Simulation summary

1. V6W2Al in C2/m: DFT-r2SCAN N(E_F) with SOC 1.02 per eV per atom, cohesive energy with SOC 5.24 eV atom⁻¹
2. TmTbS4 in Cm: DFT-r2SCAN (remark: 4f levels left out) calculated E_g^dir 2.42 eV
3. In3Rh2Hf3 in P-62m, point defect Ir_Rh, 1/6 substitution: DFT-r2SCAN a 7.450 Å, lattice constant c 3.261 Å, doped-site bond distance d_avg, averaged over the 11 nearest neighbours 2.900 Å, change in average atomic volume 0.127 %
4. Sn2Mg6La in P4/mmm: DFT-r2SCAN hyperbolic window width 0.00 eV, mean ε2 over 800–2500 nm (interband only, no Drude term) 50
5. Cu2SrO2 in I41/amd: SevenNet-l3i5 (machine-learned potential) volume per atom 15 Å³ per atom
6. SnHgCu2TeSe3 in Cm: r2SCAN+rVV10 ε_2 at 3 eV excluding the intraband (Drude) term 6.2, ε_2 at 5 eV excluding the intraband (Drude) term 8.5
7. double perovskite Ba2YSbO6 in Fm-3m, +4.5% shear strain between [110] and [001]: r2SCAN0 calculated minimum direct band gap 6.947 eV
8. SnAgFrCl5F in P1: DFT-HSE06 Hill-averaged shear modulus G_H 3.63 GPa, VRH Young's modulus 9.65 GPa, energy relative to the composition-weighted average of FrAgSnF6 and FrAgSnCl6 in their P312 forms -12.65 meV atom⁻¹, isotropic Poisson ratio (VRH) 0.327, longitudinal acoustic velocity (polycrystalline average) 1.981 km/s, transverse wave speed c_T in a polycrystalline solid 1.004 km/s
9. YSc2RhGa3Ge2 in Amm2: DFT-r2SCAN bulk modulus 106 GPa
10. Ta2MnS6 in C2/m, temp. 600 K: r2SCAN+rVV10 50% quantile of the κ_L-weighted phonon frequency distribution 51 cm^-1, 90% quantile of the κ_L-weighted phonon frequency distribution 121 cm^-1
11. CeNiBr6 in P-31m: r2SCAN+U+rVV10 shifted to the HSE06 gap calculated E_onset − E_g 0.19 eV, direct absorption onset at α = 10 μm⁻¹ 2.71 eV, α_direct at λ = 589 nm 0.00 per μm, theoretical maximum power conversion efficiency of a 0.5 μm thick solar cell from direct absorption 12.2 %
12. CuCoZr in Imma: DFT-r2SCAN shear modulus G 59 GPa, Young's modulus 156 GPa
13. Nb2NiRuSn2 in I-42d, C on Sn's site: r2SCAN with HSE06 band edges unpaired-spin count for q = +4 0.00, unpaired-spin count for q = +3 1, unpaired-spin count for q = +2 0.00, unpaired-spin count for q = 0 0.00
14. CuGa3P2Te2 in P-4m2, on the lattice of CuGa3P2Se2: MACE-MPA-0 (machine-learned potential) (remark: without LO-TO splitting) highest Γ-point phonon frequency 391 cm^-1
15. Tl2I3O9 in P-1: DFT-r2SCAN energy above the convex hull 0.0 meV atom⁻¹, cohesion energy 2.88 eV atom⁻¹, ρ 6.29 g/cc, formation enthalpy with spin-orbit coupling -0.451 eV atom⁻¹
16. C19H14Cl2O3 in P21: r2SCAN+rVV10 electron band mass 6.40 m0
17. TaSr3LiO6 in R-3c: DFT-r2SCAN (remark: without LO-TO splitting) highest Γ-point phonon frequency 748 cm^-1
18. (3-2-12)-oriented Pt4Zr3 surface in R-3: DFT-r2SCAN work function 4.1 eV
19. TiNbTa2S8 in Pmm2: rVV10 net magnetic moment μ 0.1 μ_B/atom
20. PaNiLiSe3 in P21/m: DFT-HSE06 calculated E_g^dir 0.87 eV, calculated E_g (with SOC) 0.81 eV, calculated minimum direct band gap with spin-orbit coupling 0.85 eV
21. chalcopyrite silver indium diselenide: r2SCAN+rVV10 phonon thermal conductivity κ_ph in the direction where it is highest, from the Boltzmann equation with r2SCAN at 300 K 0.59 W m-1 K-1
22. Sc2FeRh in Fm-3m, double counting: fixed, bands: r2scan, kelvin: 600: r2SCAN+DMFT at 600 K with a fixed double counting, paramagnetic calculated paramagnetic-phase band gap from dynamical mean-field theory 0.0 eV, mass enhancement m*/m from DFT+DMFT 1.20, DMFT-calculated electronic heat capacity coefficient per f.u. 8.1 mJ/(mol K²), largest long-time local moment (z component, paramagnetic DMFT) 0.30 μB, maximum instantaneous local moment along a single axis (DMFT) 1.61 μB
23. Nb8Cu2O21 in C2/m: DFT-r2SCAN rms displacement u_rms of O along [100] at T = 298 K 0.087 Å, √⟨u_b²⟩ of O at 298 K 0.075 Å, √⟨u_c²⟩ of O at 298 K 0.080 Å
24. Ce6Os2Pb in C2/m: DFT-r2SCAN net magnetic moment μ 0.5 μ_B/atom
25. Zr2FePtSb2 in I-42d, electrons: HSE06 with spin–orbit coupling S (300 K, doping 1e+18 cm⁻³) -629 uV/K, S (300 K, doping 1e+19 cm⁻³) -432 uV/K, S (300 K, doping 1e+20 cm⁻³) -246 uV/K, S (300 K, doping 1e+21 cm⁻³) -102 uV/K
26. Sn4Zn4Ca3 in Immm: DFT-r2SCAN unscreened Drude plasma energy 2.67 eV, lowest bare plasma energy over all polarisations 1.81 eV, energy of the lowest plasmon mode 12.83 eV, opaque-surface solar absorptance α_sol 43 %, visible light transmittance of a 10 nm film 13 %, hyperbolic window width 0.00 eV
27. ZnInAlO4 in Cmcm, (110) surface, ending in ZnAl over O, from the bulk band edges: DFT-HSE06 surface electron affinity χ 3.8 eV
28. (100)-oriented Ta3As surface in I-4, 12.9 Å slab: PET-MAD-S 1.6 (machine-learned potential) E_surf 2.5 J/m²
29. zinc-blende CdSe in F-43m, -0.8% uniaxial strain along [111]: PET-OMat-S (machine-learned potential) strain energy 0.321 meV atom⁻¹, longitudinal stress in uniaxial tension (+) or compression (−) -0.434 GPa
30. hafnium diselenide in R-3m, temp. 600 K: r2SCAN+rVV10 third- to second-order force ratio F_3/F_2 in percent at classical thermal displacements 25, four-phonon percentage of the total scattering rate of heat-carrying phonons 12, wave-like tunneling share of κ_L in percent 2
31. Ga2AsSb in P-4m2, +2.25% biaxial strain in the (001) plane: DFT-r2SCAN a 4.273 Å, lattice constant c 11.54 Å, ρ 5.296 g/cc, average nearest-neighbour interatomic distance 2.564 Å, minimum first-shell coordination distance d_min of Ga 2.518 Å, maximum first-shell Ga–neighbour separation r_max 2.639 Å
32. (111)-oriented gallium(II) selenide surface in P21/c: r2SCAN+rVV10 E_surf 0.4 J/m²